Simulation summary

[r2SCAN+rVV10] NaTl2InCl6 [#14]: hole effective mass at 2° from the normal to the ab plane = 1.3 m_e, b-axis hole mass m_h,b = 1.9 m_e, m_h* (2° from a) = 4.6 m_e
[r2SCAN] Ba2GeO2S2 [#11]: b-axis hole mass m_h,b = 0.54 m_e, hole effective mass along [001] = 3.7 m_e
[r2SCAN+rVV10] MgSiS3 [P21/m]: b-axis hole mass m_h,b = 0.45 m_e, m_h* (3° from a) = 11 m_e
[r2SCAN] SrSnTa2O7 [#119]: m_h* (ab plane) = 0.77 m_e
[r2SCAN] Ca2MgSe3 [#71]: b-axis hole mass m_h,b = 0.56 m_e, hole effective mass along [001] = 0.98 m_e, hole mass along the a-axis = 0.99 m_e
[r2SCAN+rVV10] Ba4AsTe2Cl [#10]: b-axis hole mass m_h,b = 0.43 m_e, [101] hole mass = 0.57 m_e, m_h* at 2° from [10−1] = 2.6 m_e
[r2SCAN] Pb4Zr2Ta2O13 [#1]: hole mass 33° off the (010) normal = 2.0 m_e, hole effective mass m_h* at 40° from [010] = 4.4 m_e, m_h* (10° from a) = 6.8 m_e
[r2SCAN+rVV10] Ba2N2Se [#15]: hole effective mass at 10 degrees from the crystallographic c direction = 2.0 m_e, b-axis hole mass m_h,b = 2.4 m_e, effective mass of holes at 10° to the bc-plane normal = 14 m_e
[r2SCAN+U] MgMnF5 [#14]: hole effective mass at 3 degrees from the crystallographic c direction = 14 m_e, b-axis hole mass m_h,b = 16 m_e
[r2SCAN] K3Sm(PO4)2 [#11]: m_h* (3° from a) = 7.5 m_e, b-axis hole mass m_h,b = 10 m_e, hole effective mass at 3° from the normal to the ab plane = 22 m_e
[r2SCAN] LaTiO3Br [C2/m]: b-axis hole mass m_h,b = 1.4 m_e, hole effective mass at 7° from the normal to the ab plane = 3.0 m_e, m_h* (7° from a) = 4.0 m_e
[r2SCAN+U] Al3CrO6 [Pc]: hole effective mass along [001] = 2.3 m_e
[r2SCAN] La3Si2O7Cl3 [#4]: b-axis hole mass m_h,b = 6.3 m_e, m_h* at 15° from [10−1] = 7.1 m_e, m_h* at 8° from [101] = 9.5 m_e
[r2SCAN+U] TlV2(P2O7)2 [P-1]: m_h* at 13° from [1−11] = 5.4 m_e, m_h* at 25° from [10−1] = 9.2 m_e, m_h* at 23° from [111] = 12 m_e
[r2SCAN] SrTiV2O8 [#15]: b-axis hole mass m_h,b = 1.8 m_e, hole effective mass at 4 degrees from the crystallographic c direction = 4.1 m_e, effective mass of holes at 4° to the bc-plane normal = 24 m_e
[r2SCAN+U+rVV10] NaAgCoBr4 [#82]: m_h* (ab plane) = 3.5 m_e, hole effective mass along [001] = 2.9 m_e
[r2SCAN+rVV10] Ga2PaBr6 [#148]: hole effective mass along [001] = 42 m_e
[r2SCAN+rVV10] Rb3AlSe3 [#12]: b-axis hole mass m_h,b = 2.7 m_e, effective mass of holes at 2° to the bc-plane normal = 3.9 m_e, hole effective mass at 2 degrees from the crystallographic c direction = 7.7 m_e
[r2SCAN+rVV10] C13H17ClN4O3 [#2]: hole effective mass m_h* at 19° from [010] = 2.3 m_e, m_h* (20° from a) = 5.5 m_e, m_h* (⊥ ab plane) = 26 m_e
[r2SCAN+rVV10] C24H22CuN4O4 [#2]: hole mass 5° off the (010) normal = 1.9 m_e, m_h* (3° from a) = 4.7 m_e
[r2SCAN+rVV10] CsK2InP2 [#72]: hole mass along the a-axis = 1.8 m_e, hole effective mass along [001] = 2.5 m_e, b-axis hole mass m_h,b = 4.1 m_e
[r2SCAN+rVV10] La4PN2Te2 [#12]: b-axis hole mass m_h,b = 2.0 m_e, hole effective mass at 9 degrees from the crystallographic c direction = 2.2 m_e, effective mass of holes at 9° to the bc-plane normal = 3.2 m_e
[r2SCAN+rVV10] SrCaPbCl6 [#102]: m_h* (ab plane) = 1.4 m_e
[r2SCAN+rVV10] Ba5In4Te4S7 [#44]: hole effective mass along [001] = 0.39 m_e, hole mass along the a-axis = 1.9 m_e
[r2SCAN] K2Np3TiO12 [#166]: m_h* (ab plane) = 49 m_e
[r2SCAN+rVV10] RbAgYBr6 [#5]: b-axis hole mass m_h,b = 3.2 m_e, m_h* at 11° from [101] = 12 m_e, m_h* at 9° from [10−1] = 41 m_e
[r2SCAN] Y2SeF4 [R-3m]: m_h* (ab plane) = 0.74 m_e
[r2SCAN+rVV10] Fr5PaO5 [#12]: hole effective mass at 25° from the normal to the ab plane = 0.87 m_e, [10−1] hole mass = 6.9 m_e, b-axis hole mass m_h,b = 7.7 m_e
[r2SCAN+rVV10] CsErSnI6 [#149]: m_h* (ab plane) = 4.0 m_e, hole effective mass along [001] = 6.2 m_e
[r2SCAN+rVV10] Pb2CdO2I2 [#12]: hole effective mass along a* = 0.70 m_e, b-axis hole mass m_h,b = 2.1 m_e, hole effective mass along [001] = 2.1 m_e
[r2SCAN] Li3Pm2TmSe6 [C2/m]: m_h* (⊥ ab plane) = 0.34 m_e, b-axis hole mass m_h,b = 1.9 m_e, hole mass along the a-axis = 1.9 m_e
[r2SCAN] Rb2AuPuO6 [I4/mmm]: m_h* (ab plane) = 0.78 m_e